First-principles data

r2SCAN+rVV10 gives La3GeTe2 in I4/mmm a unit cell volume (12 atoms) of 394.6 Å³ and a volume per atom of 32.88 Å³.